Computed values

diamond cubic silicon (#227), negative charge carriers (e⁻) by r2SCAN with spin–orbit coupling (remark: The undoped crystal's own electrons and holes change the coefficient by 10 μV/K or more up to 10¹⁹ per cm³ at 900 K, and the second set's often at heavier doping and lower temperature too. Those values hang on the gap, and on giving electrons and holes the same relaxation time. r2SCAN usually makes a gap too narrow. HSE06 gives these bands a gap of 1.13 eV) → Seebeck coefficient at 900 K and a carrier concentration of 1e+18 cm⁻³ -242 μV/K, Seebeck coefficient at 900 K and a carrier concentration of 1e+19 cm⁻³ -454 μV/K, Seebeck coefficient at 900 K and a carrier concentration of 1e+20 cm⁻³ -279 μV/K, Seebeck coefficient at 900 K and a carrier concentration of 1e+21 cm⁻³ -122 μV/K
CaRh2O4 (#227), valence-band holes by HSE06 with spin–orbit coupling → Seebeck coefficient at 900 K and a carrier concentration of 1e+18 cm⁻³ 842 μV/K, Seebeck coefficient at 900 K and a carrier concentration of 1e+19 cm⁻³ 644 μV/K, Seebeck coefficient at 900 K and a carrier concentration of 1e+20 cm⁻³ 446 μV/K, Seebeck coefficient at 900 K and a carrier concentration of 1e+21 cm⁻³ 249 μV/K